## orthorhombic Ni6Pt5Ga (Immm)
r2SCAN meta-GGA results
mean Bader charge on nickel atoms: 0.32 e
mean Bader charge on platinum atoms: -0.52 e
mean Bader charge on gallium atoms: 0.68 e

## monoclinic Ag2SnF7 (C2/c)
r2SCAN meta-GGA results
mean Bader charge on silver atoms: 1.11 e
mean Bader charge on tin atoms: 2.83 e
mean Bader charge on fluorine atoms: -0.72 e

## orthorhombic SiO2 (Imma)
r2SCAN meta-GGA results
mean Bader charge on silicon atoms: 3.38 e
mean Bader charge on oxygen atoms: -1.69 e

## tetragonal V5MnRu4 (P4/mmm)
r2SCAN meta-GGA results
mean Bader charge on vanadium atoms: 1.01 e
mean Bader charge on manganese atoms: -0.50 e
mean Bader charge on ruthenium atoms: -1.14 e